CuInSiO4 (Imma), Bi substituting for Si, 1 in 6
functional: optB88-vdW
net spin magnetization integrated over the cell: 1 μB
highest spin magnetic moment among all atomic sites: 0.331 μB

PdAuSnSb (P3m1)
functional: HSE06 hybrid DFT
calculated fundamental gap including spin–orbit effects: 0.00 eV

In₂AlGaAs₂Sb₂ (Pm), biaxially strained by -1.5% in the (001) plane
functional: PET-OMAD-S (machine-learned potential)
min. optical phonon freq. at Γ (imag. as negative): 38.58 cm^-1

Rb₄Hg₂O (C2/m), (010) face, 4.2 Å thick film
functional: r2SCAN+D3(BJ)-ATM
work function Φ: 1.94 eV

Mg2HgCdS4 (I-42m)
functional: r2SCAN meta-GGA
remark: signs depend on the cell's orientation
electronic contribution to the Pockels coefficient r41: 1.90 pm/V
electronic contribution to the Pockels coefficient r63: 1.85 pm/V

BaAg₂SiS₄ (I222)
functional: r2SCAN meta-GGA
k²_max (thickness-shear mode): 0.3 %
largest effective transverse piezoelectric coefficient of a clamped film: 0.19 C/m²
maximum energy harvesting figure of merit: 0.31 GPa

Co4CuGa5 (P4/mmm)
functional: r2SCAN meta-GGA
stiffness coefficient c11: 228 GPa
stiffness coefficient c12: 140 GPa
stiffness coefficient c13: 138 GPa
stiffness coefficient c33: 233 GPa
stiffness coefficient c44: 103 GPa
stiffness coefficient c66: 106 GPa

Li₂CdPuCl₈ (P2/m)
functional: HSE06 hybrid DFT
calculated bandgap energy: 2.15 eV